Computed values

r2SCAN run on Pa₂CN (P4/mmm, #123) finished: cell volume V (4 atoms) = 63.24 Å³
r2SCAN run on MnGeSi₂N₅ (C2/m, #12) finished: cell volume = 401.8 Å³, number of atoms in the cell = 36
r2SCAN run on iridium thallium bismuth oxide IrTl₂BiO₈ (Cmmm, #65) finished: volume of the unit cell (Z = 2) = 328.3 Å³
MACE-MPA-0+D3(BJ) (machine-learned potential) run on anatase-type SnO2 (I41/amd) finished: cell volume (Z = 4) = 166.2 Å³
r2SCAN run on langasite-type Ba₃Ga₃TaSi₂O₁₄ finished: unit cell volume = 328.0 Å³, number of atoms in the cell = 23, volume per atom = 14.26 Å³
LDA run on In-Au-Pd-Sn compound InAuPdSn (F-43m, #216) finished: volume of the unit cell (16 atoms) = 303.4 Å³
r2SCAN+SOC run on Cu₂CdSnS₂Te₂ (Fmm2, #42) finished: volume of the unit cell (32 atoms) = 815.0 Å³
LDA run on skutterudite CeOs₄P₁₂ finished: unit-cell volume (34 atoms) = 513.7 Å³
rev-vdW-DF2 run on TiOCl (Pmmn) finished: unit cell volume (Z = 2) = 97.14 Å³
PBE0 run on Nb-Ga compound Nb₅Ga₃ (I4/mcm, #140) finished: cell volume V (32 atoms) = 534.4 Å³
r2SCAN+D3(BJ) run on C₁₀H₅ClF₂N₂OS (P-1, #2) finished: cell volume (44 atoms) = 503.2 Å³, volume per atom = 11.44 Å³
vdW-DF-cx run on hexagonal Ce₃Al finished: volume of the unit cell (8 atoms) = 194.9 Å³, volume per atom = 24.36 Å³
PET-OMat-S (machine-learned potential) run on Ta-Ti-Ru-Co compound TaTiRu₃Co₃ (P4mm, #99) finished: unit cell volume (Z = 1) = 105.6 Å³
BEEF-vdW run on cadmium mercury selenide CdHgSe₂ (P4/mmm, #123) finished: volume of the conventional unit cell = 99.71 Å³, number of formula units Z = 1
MACE-MPA-0 (machine-learned potential) run on TiGeSi (Imm2) (remark: doubtful: it relaxed to a cell whose proportions differ from the given one's by over 8%) finished: unit cell volume = 91.74 Å³, number of atoms in the cell = 6
SevenNet-0 (machine-learned potential) run on calcium titanium ruthenium oxide Ca₂TiRuO₆ (Fm-3m, #225) finished: cell volume V = 477.9 Å³, number of formula units Z = 4, volume per atom = 11.95 Å³